DFT results

Crystal & Space group & Theory & Result \\
\hline
Sr5Ca7 & #25 & r2SCAN & shear modulus of elasticity 6.8 GPa; Young's modulus 17.6 GPa; Poisson's ratio σ 0.30; mass density 2.05 g/cc; incompressibility K 14.6 GPa; AU 3.4 \\
CuPSe & #62 & r2SCAN & shear modulus of elasticity 28.6 GPa; Young's modulus 76.5 GPa; Poisson's ratio σ 0.34; mass density 4.97 g/cc; incompressibility K 76.4 GPa; AU 1.7 \\
VMo3 & #225 & r2SCAN & shear modulus of elasticity 109 GPa; Young's modulus 287 GPa \\
CsSb5S8 & #8 & r²SCAN+rVV10 & shear modulus of elasticity 12 GPa; Young's modulus 30 GPa \\